HgMoO4 (P2/c); r²SCAN; mass density 7.618 g cm⁻³; average nearest-neighbor distance ⟨d_NN⟩ 1.885 Å; lattice parameter a 5.219 Å; b-axis lattice constant 5.911 Å; c-axis lattice parameter 5.094 Å; cell angle beta (conventional cell) 90.60 degrees
W2Co2NiRh (C2); r²SCAN; lattice parameter a 4.483 Å; b-axis lattice constant 7.923 Å; c-axis lattice parameter 4.478 Å; mass density 14.16 g cm⁻³; average nearest-neighbor distance ⟨d_NN⟩ 2.572 Å; cell angle beta (conventional cell) 107.4 degrees
La2O2(O2) (C2/m), nitrogen at the oxygen position, site 4i at 0.43 0 0.57, in equilibrium with the phases into which the crystal would decompose; r2SCAN with HSE06 band edges; formation energy (charge +1, Fermi level at VBM) 1.42 eV; formation energy (charge 0, Fermi level at VBM) 3.39 eV; formation energy (charge -1, Fermi level at VBM) 6.16 eV
Zr32IrTe31 (Cm); r²SCAN; bulk modulus B 88 GPa